Simulation summary

r2SCAN+U run on MnInGaO4 (space group Imma), temp. 300 K finished: frequency below which phonons contribute 50% of κL = 62 cm⁻¹, frequency below which phonons contribute 90% of κL = 145 cm⁻¹
r²SCAN run on L10 NiCu, temp. 600 K finished: frequency below which phonons contribute 50% of κL = 151 cm⁻¹, frequency below which phonons contribute 90% of κL = 216 cm⁻¹
r²SCAN run on ordered In0.125Ga0.875As (space group F-43m), temp. 600 K finished: frequency below which phonons contribute 50% of κL = 49 cm⁻¹, frequency below which phonons contribute 90% of κL = 116 cm⁻¹
r²SCAN run on Zn2GaO2N (space group Cmc21), at 300 K finished: frequency below which phonons contribute 50% of κL = 65 cm⁻¹, frequency below which phonons contribute 90% of κL = 145 cm⁻¹